Calculated properties

r2SCAN predicts that LiCu$_{2}$P$_{2}$ (I4/mmm) has a median phonon energy weighted by contribution to the resistivity at 77 K of 14 meV.
r2SCAN gives La$_{2}$NiPtP$_{2}$ (P$\bar{6}$m2) a median phonon energy weighted by contribution to the resistivity at 77 K of 12 meV.
r2SCAN gives LaZn$_{2}$ (Imma) a median phonon energy weighted by contribution to the resistivity at 77 K of 8.5 meV.
r2SCAN predicts that MgRh$_{6}$P$_{4}$ (P$\bar{6}$m2) has a median phonon energy weighted by contribution to the resistivity at 77 K of 12 meV.
PBEsol + spin-orbit coupling gives BaRhPdSn2 (P4/nmm) a median phonon energy weighted by contribution to the resistivity at 77 K of 8.6 meV.
r2SCAN gives Nb$_{2}$Te (P4/nmm) a median phonon energy weighted by contribution to the resistivity at 77 K of 10 meV.
PBEsol + spin-orbit coupling gives Zr$_{4}$C$_{2}$SbSe (P$\bar{6}$m2) a median phonon energy weighted by contribution to the resistivity at 77 K of 12 meV.
r2SCAN gives NiGe$_{2}$ (Cmce) a median phonon energy weighted by contribution to the resistivity at 77 K of 14 meV.
PBEsol + spin-orbit coupling predicts that Pt7Sb (Fm-3m) has a median phonon energy weighted by contribution to the resistivity at 77 K of 8.5 meV.
r2SCAN gives ordered Hf$_{0.25}$Zr$_{0.75}$C (Pm$\bar{3}$m) a median phonon energy weighted by contribution to the resistivity at 77 K of 21 meV.
r2SCAN gives HoAu$_{3}$Al$_{7}$ (R$\bar{3}$c) a median phonon energy weighted by contribution to the resistivity at 77 K of 11 meV.
r2SCAN gives YCu$_{4}$Al$_{8}$ (I4/mmm) a median phonon energy weighted by contribution to the resistivity at 77 K of 17 meV.